ScAu3 in Pmmn, No. 59 by r²SCAN => Cv(50 K) 50.8 J/(mol K), Cv(100 K) 79.2 J/(mol K), Cv(200 K) 93.6 J/(mol K), Cv(298 K) 96.8 J/(mol K), Cv(600 K) 99.2 J/(mol K), Cv(1000 K) 99.6 J/(mol K)
La4InSi in P21/m by r²SCAN => E above hull 35 meV/atom, crystal binding energy relative to isolated atoms 4.32 eV/atom, DOS at EF 0.67 per eV per atom, band-structure Sommerfeld coefficient γ_band 9.48 mJ/(mol K²), calculated density 6.11 g cm⁻³
rhombohedral perovskite PrNiO3 by PBEsol+DMFT => Sommerfeld parameter γ 13.000 mJ/(mol K²)
URuSn in P-62m by r²SCAN => E above hull 0.0 meV/atom, crystal binding energy relative to isolated atoms 5.41 eV/atom, DOS at EF 0.55 per eV per atom, band-structure Sommerfeld coefficient γ_band 3.93 mJ/(mol K²), calculated density 12.15 g cm⁻³, formation enthalpy with spin-orbit coupling -0.434 eV/atom [experiment: Sommerfeld coefficient = 50.1 mJ/(mol K²) (ZrNiAl type, low-temperature C/T, lowest T or extrapolated to 0 K)]